Calculated properties

When CsSnBr3 [I4/mcm] is calculated with r2SCAN+rVV10, the unit-cell volume is 760.8 Å³ and the number of atoms in the cell is 20. When α-HFeO2 is calculated with GGA-PBE, the unit cell volume (16 atoms) is 141.2 Å³ and the volume per atom is 8.822 Å³.